Simulation summary

| compound | symmetry | theory | hole mass (harmonic mean over directions) [m_e] | shear modulus (Hill average) [GPa] | Young's modulus (Hill average) [GPa] | elastic constant C11 [GPa] | elastic constant C12 [GPa] |
|---|---|---|---|---|---|---|---|
| YHBr2 | P63/mmc | rVV10 | 1.215 | 18.05 | 45.42 | 96.25 | 25.65 |